Crystal; Space group; System; Method; Result
orthorhombic Cr2MnGaN; Pmm2, No. 25; -; DFT (r2SCAN); "plasma frequency ωp 3.09 eV; root-mean-square Fermi velocity 2.83 ×10⁵ m/s; interconnect figure of merit ρλ 15.8 ×10⁻¹⁶ Ω m²; lowest plasma frequency ωp 2.10 eV; max. plasma freq. 3.67 eV; resistivity–mean free path product along the best axis 10.9 ×10⁻¹⁶ Ω m²"
tetragonal Cs2MoBr2F4; I4/mmm, No. 139; -; r2SCAN+U+rVV10; "in-plane (ab) hole effective mass 4.3 m₀; hole effective mass along c 2.7 m₀"
MgAg2SiTe4; I-42m; -1.5% uniaxial strain along [110]; AM05; calculated Eg (direct) 0.582 eV
Rb4SnO4; P-1; electrons; r2SCAN+SOC; "peak relaxation-time-normalized power factor at 300 K 2.7 ×10¹⁰ W/(m K² s); peak relaxation-time-normalized power factor at 600 K 7.4 ×10¹⁰ W/(m K² s); peak relaxation-time-normalized power factor at 900 K 13 ×10¹⁰ W/(m K² s)"